DFT results

[OFR2] AgYS2 [I41/amd]: unit cell volume = 339.7 Å³, number of formula units Z = 4
[PET-OMat-S (machine-learned potential)] SnSi7 [Pmm2, No. 25]: unit cell volume = 176.0 Å³, number of formula units Z = 1, volume per atom = 22.00 Å³
[DFT (PBE)] Ni3B4As4 [P-43m, No. 215]: unit cell volume = 137.3 Å³, number of atoms in the cell = 11
[DFT (PBEsol)] SrScAuSe3 [P2_1/m, No. 11]: unit cell volume (Z = 2) = 278.5 Å³
[optPBE-vdW] HfNbSe4 [P2/m, No. 10]: unit cell volume = 146.4 Å³, number of atoms in the cell = 6, volume per atom = 24.40 Å³
[BLYP] Nb4N [Pm-3m, No. 221]: unit cell volume = 83.39 Å³, number of formula units Z = 1
[DFT (PBE)] VCo3B2 [P6/mmm, No. 191]: unit cell volume (Z = 1) = 57.24 Å³
[PET-OMat-S (machine-learned potential)] InGaAs2 [Pmmn, No. 59] (remark: doubtful: it relaxed to a cell whose proportions differ from the given one's by over 8%): unit cell volume = 206.3 Å³, number of formula units Z = 2, volume per atom = 25.79 Å³